DFT results

Y<sub>2</sub>C<sub>3</sub>N<sub>6</sub> (C2/m) / DFT (PBEsol) (remark: doubtful) / hole eff. mass (directional harmonic avg.) 1.449 m0
Zn2SeS (P-4m2), 1 + 1 superlattice / r2SCAN meta-GGA / hole eff. mass (directional harmonic avg.) 0.360 m0
C<sub>8</sub>H<sub>7</sub>BrO<sub>2</sub> (P-1), at 4 GPa / r2SCAN+D4 (remark: doubtful) / hole eff. mass (directional harmonic avg.) 2.102 m0
Cd<sub>2</sub>HgZnS<sub>4</sub> (P-4m2) / DFT (PBEsol) / hole eff. mass (directional harmonic avg.) 0.223 m0 / VRH shear modulus G 19.80 GPa / Hill-averaged Young's modulus 53.91 GPa / elastic stiffness coefficient c<sub>11</sub> 96.79 GPa / elastic stiffness coefficient c<sub>12</sub> 38.87 GPa
Cu<sub>2</sub>ZnGa<sub>2</sub>Se<sub>3</sub>S<sub>2</sub> (Cm) / r2SCAN meta-GGA / hole eff. mass (directional harmonic avg.) 0.387 m0 / median photon energy hν for optical transitions 5.113 eV / alloy formation enthalpy from the Cm parent compounds Cu<sub>2</sub>ZnGa<sub>2</sub>S<sub>5</sub> and Cu<sub>2</sub>ZnGa<sub>2</sub>Se<sub>5</sub> -0.691 meV atom⁻¹
CoI<sub>3</sub> (C2/m), -1.6% uniaxial strain along [010] / DFT-LDA / hole eff. mass (directional harmonic avg.) 1.241 m0 / strain energy 1.596 meV atom⁻¹ / uniaxial tensile stress (negative in compression) -1.184 GPa
Ge<sub>2</sub>TiSiO<sub>8</sub> (Pmmm) / vdW-DF3-opt2 / hole eff. mass (directional harmonic avg.) 1.566 m0
Ag<sub>2</sub>Zn<sub>2</sub>AlGaSe<sub>6</sub> (P1), -3% uniaxial strain along [010] / r2SCAN+D3(BJ) / hole eff. mass (directional harmonic avg.) 0.843 m0 / strain energy 4.100 meV atom⁻¹ / uniaxial tensile stress (negative in compression) -1.780 GPa